First-principles data

* SnNbS2 (space group P63/mmc): PBE density 5.34 g cm⁻³, ΔE vs. competing phases -5 meV atom⁻¹, E_coh per atom 4.97 eV/atom, electronic DOS g(E_F) 0.28 per eV per atom; vs expt.: density = 5.51 g/cm³ (X-ray density, X-ray powder diffraction)
* Sr2MgReO6 (space group I4/m): PBE density 6.36 g cm⁻³, ΔE vs. competing phases -23 meV atom⁻¹, E_coh per atom 5.60 eV/atom, electronic DOS g(E_F) 0.39 per eV per atom
* MgMnCl4 (space group P2/m): r2SCAN+U density 2.57 g cm⁻³, ΔE vs. competing phases 1 meV atom⁻¹
* GaCsBr₃ (space group No. 225): r2SCAN+rVV10 density 4.53 g cm⁻³, E_coh per atom 2.98 eV/atom
* gamma-TiH (space group No. 131): r²SCAN density 4.10 g cm⁻³, ΔE vs. competing phases -8 meV atom⁻¹, E_coh per atom 3.93 eV/atom, electronic DOS g(E_F) 0.44 per eV per atom
* Os₄Ti₂GdB (space group No. 10): r²SCAN density 14.39 g cm⁻³, ΔE vs. competing phases 156 meV atom⁻¹, E_coh per atom 6.96 eV/atom, electronic DOS g(E_F) 0.52 per eV per atom
* Ga₂ICl₇ (space group No. 5): r2SCAN+D4 density 2.50 g cm⁻³
* Hg₅ZrHf₃ (space group No. 107): r2SCAN+rVV10 density 14.62 g cm⁻³, ΔE vs. competing phases 24 meV atom⁻¹, E_coh per atom 3.45 eV/atom, electronic DOS g(E_F) 0.59 per eV per atom
* Ca6IrHg3 (space group Immm): r²SCAN density 6.06 g cm⁻³, E_coh per atom 2.57 eV/atom, electronic DOS g(E_F) 0.57 per eV per atom
* RbNi3O6 (space group C2/m): r2SCAN+rVV10 density 4.37 g cm⁻³, ΔE vs. competing phases -20 meV atom⁻¹, E_coh per atom 4.49 eV/atom
* SnPbCs₂ (space group No. 15): r²SCAN density 4.89 g cm⁻³, ΔE vs. competing phases 10 meV atom⁻¹, E_coh per atom 2.26 eV/atom
* ZrGeSi (space group Cmcm): r²SCAN density 6.06 g cm⁻³, ΔE vs. competing phases 9 meV atom⁻¹, E_coh per atom 5.39 eV/atom, electronic DOS g(E_F) 0.20 per eV per atom
* Au₄Sc (space group No. 87): r²SCAN density 15.63 g cm⁻³, ΔE vs. competing phases -37 meV atom⁻¹, E_coh per atom 4.10 eV/atom, electronic DOS g(E_F) 0.28 per eV per atom
* InPt₂YLu (space group No. 136): r²SCAN density 11.93 g cm⁻³, ΔE vs. competing phases 50 meV atom⁻¹, E_coh per atom 5.62 eV/atom, electronic DOS g(E_F) 0.56 per eV per atom
* InSiI5 (space group P2/c): r2SCAN+rVV10 density 3.77 g cm⁻³, ΔE vs. competing phases 52 meV atom⁻¹, E_coh per atom 2.55 eV/atom
* Y₂C₁₂Te₃ (space group No. 147): r2SCAN+rVV10 density 4.17 g cm⁻³, ΔE vs. competing phases 33 meV atom⁻¹, E_coh per atom 6.86 eV/atom, electronic DOS g(E_F) 0.02 per eV per atom